Computed values

compound; symmetry; method; result
NH4Cu3W2S8; R3m; HSE06+D3; "unit cell volume (hexagonal axes) 1172 Å³; number of formula units Z 3; volume per atom 21.71 Å³"
CuAu-ordered Ga2PAs; P-4m2; DFT-LDA; "unit cell volume 83.27 Å³; number of formula units Z 1"
TaMo2S5Te; P3m1; r²SCAN+D3(BJ); "conventional cell volume 174.2 Å³; number of formula units Z 1"
Na2CuBi; Cmcm; r2SCAN meta-GGA; volume of the conventional unit cell (Z = 4) 409.2 Å³
In7AlAs8; F-43m; r²SCAN+rVV10; "unit cell volume 1752 Å³; number of formula units Z 4; volume per atom 27.38 Å³"
PdCl2; C2/m; r²SCAN+rVV10; "unit cell volume 273.5 Å³; number of formula units Z 4"
Sr3Ru2O9; P-1; r2SCAN meta-GGA; "volume of the conventional unit cell (28 atoms) 401.2 Å³; volume per atom 14.33 Å³"
Mo7B2; Pmmm; r2SCAN meta-GGA; "unit cell volume 122.3 Å³; number of atoms in the cell 9"
In2PAs; Ima2; r2SCAN meta-GGA; "unit-cell volume 866.7 Å³; number of formula units Z 8; volume per atom 27.08 Å³"
KLi2Sb; R-3m; HSE06 hybrid DFT; cell volume (hexagonal axes, 12 atoms) 334.2 Å³
PdNiSi2; P2_1/m; PW91; "unit cell volume (8 atoms) 110.1 Å³; volume per atom 13.76 Å³"
La2OsRhAs2O2; P-4m2; r2SCAN meta-GGA; cell volume V (8 atoms) 145.7 Å³